Computed values

- orthorhombic antimony(V) oxide (Sb$_{2}$O$_{5}$) [Cmmm]: LAK (remark: doubtful: it includes the strain energy of another functional's geometry) energy relative to the C2/c structure 77.11 meV/atom